r2SCAN meta-GGA run on ordered Cd0.5Zn0.5S (Pmc21), neutral Vac_Zn, Zn-rich growth conditions finished: formation energy = 4.44 eV
r²SCAN-L run on IrRh2NiAl4 (R-3m), neutral Ni_Ir, 32-atom supercell, elemental reference states (remark: doubtful: it includes the strain energy of another functional's geometry) finished: formation energy = 0.76 eV
revTPSS run on MgAg2MnO4 (P2/m), neutral Ag vacancy (site 1 of 2), 32-atom cell, from the pure elements (remark: doubtful: it includes the strain energy of another functional's geometry) finished: formation energy = 1.66 eV
r²SCAN+SOC run on Ta3Ir5 (Cmmm), neutral Vac_Ir (site 3 of 3), Ir-rich limit, 32-atom supercell (remark: doubtful: it includes the strain energy of another functional's geometry) finished: formation energy = 2.73 eV